DFT results

platinum telluride (Pt8Te) [P-3m1, trigonal]
functional: r2SCAN+rVV10
net magnetic moment per formula unit: 0.00 μB